Simulation summary

- Ag2 Au2 Se4 Si1 (#5): r²SCAN+rVV10 unit-cell volume 411.8 Å³, number of atoms in the cell 18
- Cd1 Hg3 Se7 Zn3 (#160): r2SCAN unit-cell volume (hexagonal axes) 1112 Å³, number of formula units Z 3